Zr₆SnTe [Pm-3, cubic] by r²SCAN => N(E_F) with SOC 1.13 per eV per atom
MnPt₂Zn [P4/mmm, tetragonal] by r²SCAN => N(E_F) with SOC 0.27 per eV per atom, cohesion energy calculated with SO coupling 4.40 eV/atom
CrIrTe₄ [C2/m, monoclinic] by r²SCAN+rVV10 => N(E_F) with SOC 0.56 per eV per atom
FrCl₈ [C2/m, monoclinic] by r²SCAN+rVV10 => N(E_F) with SOC 0.11 per eV per atom
BaPt₃Ga₄ [P4/mmm, tetragonal] by r²SCAN => N(E_F) with SOC 0.44 per eV per atom
YNiSn₂ [Immm, orthorhombic] by r²SCAN => N(E_F) with SOC 0.40 per eV per atom
LaCuAu4In2 [R-3m] by r²SCAN => N(E_F) with SOC 0.36 per eV per atom
BaMg2AgAu4 [R-3m] by r²SCAN => N(E_F) with SOC 0.28 per eV per atom
Ca₂IrB₁₀ [Pbam, orthorhombic] by r²SCAN => N(E_F) with SOC 0.17 per eV per atom, cohesion energy calculated with SO coupling 6.05 eV/atom
Ba₂RhCuSb₂ [P-6m2, hexagonal] by r²SCAN+rVV10 => N(E_F) with SOC 0.74 per eV per atom
Cu₂Ag₂Au₇ [Imm2, orthorhombic] by r²SCAN => N(E_F) with SOC 0.28 per eV per atom
Mg₃Pt₅ [Pbam, orthorhombic] by r²SCAN => N(E_F) with SOC 0.51 per eV per atom, cohesion energy calculated with SO coupling 4.58 eV/atom
IrZn₁₅ [P-6m2, hexagonal] by r²SCAN => N(E_F) with SOC 0.21 per eV per atom, cohesion energy calculated with SO coupling 1.86 eV/atom
NiRu2IrAl4 [R-3m] by r²SCAN => N(E_F) with SOC 0.17 per eV per atom, cohesion energy calculated with SO coupling 5.55 eV/atom
Nb₂Mn₃Sn [P6₃/mmc, hexagonal] by r²SCAN => N(E_F) with SOC 0.68 per eV per atom
La₄BiSb₂ [I-42d, tetragonal] by r²SCAN+rVV10 => N(E_F) with SOC 1.08 per eV per atom
TiTaFe2 [P4/mmm] by r²SCAN => N(E_F) with SOC 0.55 per eV per atom, cohesion energy calculated with SO coupling 5.48 eV/atom
Ti2NbPt [P42/mmc] by r²SCAN => N(E_F) with SOC 0.66 per eV per atom, cohesion energy calculated with SO coupling 5.85 eV/atom
La₂PtAg [P4/mmm, tetragonal] by r²SCAN => N(E_F) with SOC 0.99 per eV per atom
Th₃Au₄ [R-3, rhombohedral] by r²SCAN => N(E_F) with SOC 0.85 per eV per atom
Mo3Fe8Ir [P3m1] by r²SCAN => N(E_F) with SOC 0.93 per eV per atom
CsPaSe₂ [P2₁/m, monoclinic] by r²SCAN+rVV10 => N(E_F) with SOC 0.55 per eV per atom
MnTa₂Te₄ [C2/m, monoclinic] by r²SCAN => N(E_F) with SOC 0.33 per eV per atom
CaMg₂CuAu₄ [R-3m, rhombohedral] by r²SCAN => N(E_F) with SOC 0.26 per eV per atom
Sr₆Sn₂Ge [P-62m, hexagonal] by r²SCAN => N(E_F) with SOC 0.015 per eV per atom
ScHfCuZn [F-43m, cubic] by r²SCAN => N(E_F) with SOC 0.85 per eV per atom, cohesion energy calculated with SO coupling 4.05 eV/atom
Li₅PtO₅ [C2/m, monoclinic] by r²SCAN => N(E_F) with SOC 0.26 per eV per atom, cohesion energy calculated with SO coupling 4.09 eV/atom
Rb₂UPuSe₆ [Fm-3m, cubic] by r²SCAN+rVV10 => N(E_F) with SOC 0.34 per eV per atom
NiIrZnIn [F-43m, cubic] by r²SCAN => N(E_F) with SOC 0.43 per eV per atom
ZrPdPt [Cmcm, orthorhombic] by r²SCAN => N(E_F) with SOC 0.52 per eV per atom
YIr2Al2 [I4/mmm] by r²SCAN => N(E_F) with SOC 0.48 per eV per atom, cohesion energy calculated with SO coupling 5.75 eV/atom
Rh₃PdSb₂ [Pmc2₁, orthorhombic] by r²SCAN => N(E_F) with SOC 0.30 per eV per atom